Computed values

With r²SCAN, we obtain for IrRh2Mg3Y3 in P-62m a unscreened plasma energy of free electrons of 3.24 eV, a lowest plasmon of 11.84 eV, a plasmonic quality −ε1/ε2 at 633 nm of 0.19, a sunlight absorbed by an opaque piece of 39 %, a daylight through a 10 nm film of 22 % and a width of hyperbolic range of 0.00 eV. Calculations on shandite-type Pb2Pd3Se2 with r²SCAN yield a unscreened plasma energy of free electrons of 2.09 eV, a lowest plasmon of 14.25 eV, a sunlight absorbed by an opaque piece of 50 %, a daylight through a 10 nm film of 26 %, a width of hyperbolic range of 0.00 eV and a mean interband ε2 from 800 to 2500 nm of 26. With r²SCAN, we obtain for SnNi2Tm6 in Immm a unscreened plasma energy of free electrons of 1.59 eV, a lowest plasmon of 13.65 eV, a plasmonic quality −ε1/ε2 at 633 nm of 0.11, a sunlight absorbed by an opaque piece of 44 %, a daylight through a 10 nm film of 27 % and a width of hyperbolic range of 0.00 eV. With r²SCAN, we obtain for LaAuAl in Pnma a unscreened plasma energy of free electrons of 3.10 eV, a least unscreened plasma energy over polarisations of 2.86 eV, a lowest plasmon of 12.75 eV, a sunlight absorbed by an opaque piece of 42 %, a daylight through a 10 nm film of 25 % and a width of hyperbolic range of 0.00 eV. With r²SCAN, we obtain for CuAu7Al2 in I4/mmm a unscreened plasma energy of free electrons of 7.46 eV, a plasmonic quality −ε1/ε2 at 633 nm of 2.6, a sunlight absorbed by an opaque piece of 17 %, a daylight through a 10 nm film of 38 %, a width of hyperbolic range of 0.00 eV and a mean interband ε2 from 800 to 2500 nm of 44. Calculations on AgPd2IrSc4 in R-3m with r²SCAN yield a unscreened plasma energy of free electrons of 4.79 eV, a least unscreened plasma energy over polarisations of 4.66 eV, a lowest plasmon of 11.22 eV, a plasmonic quality −ε1/ε2 at 633 nm of 0.36, a sunlight absorbed by an opaque piece of 40 % and a daylight through a 10 nm film of 43 %. With r²SCAN, we obtain for Zn5Cu5Ba2 in Pmmm a unscreened plasma energy of free electrons of 5.36 eV, a least unscreened plasma energy over polarisations of 4.18 eV, a lowest plasmon of 10.08 eV, a plasmonic quality −ε1/ε2 at 633 nm of 0.92, a sunlight absorbed by an opaque piece of 28 % and a daylight through a 10 nm film of 36 %. Calculations on Ta5Ti5P6 in Amm2 with r²SCAN yield a unscreened plasma energy of free electrons of 1.99 eV, a least unscreened plasma energy over polarisations of 1.87 eV, a lowest plasmon of 21.47 eV, a sunlight absorbed by an opaque piece of 41 %, a daylight through a 10 nm film of 19 % and a width of hyperbolic range of 0.00 eV.